DFT results

When PrPdSb2 (space group P4/nmm) is calculated with r2SCAN+rVV10, harmonic, the r²SCAN maximum phonon frequency ω_max is 176 cm⁻¹, the largest-magnitude imaginary frequency in the r2SCAN phonon spectrum (shown as negative, 0 if none) is 0 cm⁻¹, the softest optical mode frequency at the Γ point (r2SCAN, negative for an unstable mode) is 42 cm⁻¹, the average vibrational frequency of Sb (r2SCAN) is 109 cm⁻¹, the 1D u_rms(Sb) at 0 K (r2SCAN) is 0.039 Å and the Sb-sublattice mean force constant at the r2SCAN level is 97 N/m.